DFT results

[r2SCAN+rVV10] Zr0.39Te0.61O2 glass (remark: a learned potential made the glass): κ_min (Cahill-Pohl, 300 K) = 0.66 W/(m K), high-temperature amorphous limit of thermal conductivity (Cahill–Pohl) = 0.70 W/(m K), compressional wave velocity = 3.66 km s⁻¹, v_T = 2.04 km s⁻¹
[r2SCAN+rVV10] Ge38Sb22Te40 glass (remark: a learned potential made the glass; its conductivities tend to be high): κ_min (Cahill-Pohl, 300 K) = 0.31 W/(m K), high-temperature amorphous limit of thermal conductivity (Cahill–Pohl) = 0.31 W/(m K), compressional wave velocity = 2.64 km s⁻¹, v_T = 1.47 km s⁻¹
[r2SCAN+rVV10] amorphous C90Si10 at 3.299 g/cm³ (remark: a learned potential made the glass; the glass is under strong stress): κ_min (Cahill-Pohl, 300 K) = 1.9 W/(m K), high-temperature amorphous limit of thermal conductivity (Cahill–Pohl) = 5.1 W/(m K), compressional wave velocity = 14.6 km s⁻¹, v_T = 9.06 km s⁻¹
[r2SCAN+rVV10] Al0.68Hf0.2Nb0.12O1.72 glass (remark: a learned potential made the glass): κ_min (Cahill-Pohl, 300 K) = 1.2 W/(m K), high-temperature amorphous limit of thermal conductivity (Cahill–Pohl) = 1.5 W/(m K), compressional wave velocity = 6.34 km s⁻¹, v_T = 3.39 km s⁻¹
[r2SCAN+rVV10] amorphous C95B5 at 3.021 g/cm³ (remark: a learned potential made the glass): κ_min (Cahill-Pohl, 300 K) = 1.8 W/(m K), high-temperature amorphous limit of thermal conductivity (Cahill–Pohl) = 5.5 W/(m K), compressional wave velocity = 15.3 km s⁻¹, v_T = 9.71 km s⁻¹
[r2SCAN+rVV10] amorphous Ge29Sb7Te64 (remark: a learned potential made the glass; its conductivities tend to be high): κ_min (Cahill-Pohl, 300 K) = 0.25 W/(m K), high-temperature amorphous limit of thermal conductivity (Cahill–Pohl) = 0.25 W/(m K), compressional wave velocity = 2.27 km s⁻¹, v_T = 1.22 km s⁻¹
[r2SCAN+rVV10] Ga0.38Bi0.36Te0.26O1.63 glass (remark: a learned potential made the glass): κ_min (Cahill-Pohl, 300 K) = 0.59 W/(m K), high-temperature amorphous limit of thermal conductivity (Cahill–Pohl) = 0.62 W/(m K), compressional wave velocity = 3.31 km s⁻¹, v_T = 1.80 km s⁻¹